According to r2SCAN meta-GGA, MnFe2Ge in #139 (remark: another spin order may be lower) has a magnetic moment per formula unit of 5.66 μB.

According to DFT (PBEsol), SrVO2 in #166 (remark: not the ground state) has a magnetic moment per formula unit of 2.63 μB.

At the DFT (PBE) level, YCr3Fe9 in #44 shows a magnetic moment per formula unit of 12.69 μB.

According to HSE06 hybrid DFT, Ti4V2O9 in P-3c1 has a magnetic moment per formula unit of 0.00 μB.

At the r2SCAN meta-GGA level, FePt15Sc16O56 in #166 shows a magnetic moment per formula unit of 2.00 μB.

According to r2SCAN meta-GGA, TiBiFe2O6 in R3 has a magnetic moment per formula unit of 0.00 μB.

According to DFT (PBEsol), TaMnFe4 in #187 (remark: another spin order may be lower) has a magnetic moment per formula unit of 8.66 μB.

According to r2SCAN meta-GGA, antiperovskite Ni3CdN has a magnetic moment per formula unit of 0.00 μB.

At the r2SCAN+rVV10 level, LiTlHgTe2 in #119 shows a magnetic moment per formula unit of 0.00 μB.

According to r2SCAN meta-GGA, Ti4ZnN2 in P63/mmc (remark: the magnetic order is undecided) has a magnetic moment per formula unit of 0.67 μB.

According to r2SCAN+SOC, TiMn2Ga in #225 (remark: doubtful) has a magnetic moment per formula unit of 4.85 μB.

At the r2SCAN meta-GGA level, BaSrZrMnO6 in #216 (remark: not the ground state) shows a magnetic moment per formula unit of 3.0 μB.

At the r2SCAN meta-GGA level, Ga3Si6P3N16 in #1 shows a magnetic moment per formula unit of 0.00 μB.

According to r2SCAN meta-GGA, FeGaGe2 in P4/nmm has a magnetic moment per formula unit of 0.00 μB.

According to r2SCAN meta-GGA, cubic AgNbO3 has a magnetic moment per formula unit of 0.00 μB.

At the r2SCAN meta-GGA level, Cu3PSe2S2 in #31 shows a magnetic moment per formula unit of 0.00 μB.

According to DFT (PBEsol), Cr2MoRh6Pt3 in #12 (remark: another spin order may be lower) has a magnetic moment per formula unit of 4.19 μB.

At the r2SCAN meta-GGA level, BiGaO3 in #63 shows a magnetic moment per formula unit of 0.00 μB.

According to HSE06 hybrid DFT, Sn4Se3S in #6 has a magnetic moment per formula unit of 0.00 μB.

At the r2SCAN meta-GGA level, NaCuGa2Te4 in #121 shows a magnetic moment per formula unit of 0.00 μB.

At the PBE+U level, TlCdFeF6 in #163 shows a magnetic moment per formula unit of 0.00 μB.

According to rev-vdW-DF2, TlPbF3 in R3c has a magnetic moment per formula unit of 0.00 μB.

According to r2SCAN meta-GGA, SrMgCu10 in #47 has a magnetic moment per formula unit of 0.00 μB.

At the DFT-LDA level, FePdNi2 in R3m (remark: another spin order may be lower) shows a magnetic moment per formula unit of 4.20 μB.